Reported measurements

As measured, Pa (α, tetragonal, I4/mmm, 2 atoms per cell) is found to have a cell volume V of 50 Å³.
As measured, Nb2AlC (P63/mmc, 8 atoms per cell, polycrystal, aluminium-poor samples) is found to have a cell volume V of 116 Å³.